Computed values

monoclinic ScHf5C6 (C2/m) by DFT-r2SCAN → convex hull distance ΔE_hull 21 meV atom⁻¹, cohesive energy per atom 7.78 eV atom⁻¹, D(EF) 0.23 per eV per atom, band value of the electronic specific heat coefficient 6.5 mJ/(mol K²), density 11.17 g/cc, formation energy per atom including spin-orbit coupling -0.984 eV atom⁻¹
rhombohedral WMo2C2O2 (R-3m) by r²SCAN+rVV10, harmonic → r2SCAN ratio of the top to the bottom of the first phonon gap (1 if gapless) 1.21, r2SCAN ZPE 81.8 meV atom⁻¹, r²SCAN-calculated S_vib at 298 K 97.3 J/(mol K)
tetragonal ScFeCoSi2 (I-4m2) by DFT-r2SCAN → convex hull distance ΔE_hull 51 meV atom⁻¹, cohesive energy per atom 5.14 eV atom⁻¹, D(EF) 0.43 per eV per atom, band value of the electronic specific heat coefficient 5.05 mJ/(mol K²), density 5.29 g/cc
Sc4Mo2Si3C3 (C2/c) by DFT-r2SCAN → convex hull distance ΔE_hull 11 meV atom⁻¹, cohesive energy per atom 6.01 eV atom⁻¹, D(EF) 0.26 per eV per atom, band value of the electronic specific heat coefficient 7.3 mJ/(mol K²), density 4.66 g/cc
tetragonal Mg2Cu2AgZn5 (P4/mbm) by DFT-r2SCAN → convex hull distance ΔE_hull 76 meV atom⁻¹, cohesive energy per atom 2.23 eV atom⁻¹, D(EF) 0.30 per eV per atom, band value of the electronic specific heat coefficient 7.1 mJ/(mol K²), density 6.67 g/cc
RhCo3Ir5 (Imm2) by PBEsol+DMFT → electronic specific-heat coefficient γ 34.722 mJ/(mol K²)
Co3PtCu3 (Imm2) by PBEsol+DMFT → electronic specific-heat coefficient γ 108.85 mJ/(mol K²)
orthorhombic Hf3Ni2Si3 (Cmcm) by DFT-r2SCAN → constant-pressure heat capacity at 300 K 183.2 J/(mol K), specific heat capacity at 300 K 0.249 J/(g K), electronic part of the specific heat 2.4 J/(mol K)